Calculated properties

[rVV10] Na (Im-3m), -2.25% biaxial strain in the (111) plane (remark: doubtful: the k-mesh, or the interpolation on it, may be too coarse): energy relative to the unstrained cell = 2.324 meV/atom
[GGA-PBEsol] Pb₇STe₆ (C2/m, #12), biaxially strained by +1% in the (001) plane, cell otherwise fixed: energy relative to the unstrained cell = 2.250 meV/atom, mean in-plane stress, positive in tension = 1.122 GPa
[GFN1-xTB (tight binding)] In₆As₅N (P31m, #157), ε_biax = -1% in the (101̄0) plane: energy relative to the unstrained cell = 1.178 meV/atom, mean in-plane stress, positive in tension = -0.744 GPa
[rev-vdW-DF2] zirconium hafnium platinum selenide Zr₂Hf₂PtSe₁₀ (P3m1, #156), +0.75% strain applied along the [112̄0] axis: energy relative to the unstrained cell = 0.438 meV/atom, uniaxial stress, positive in tension = 0.804 GPa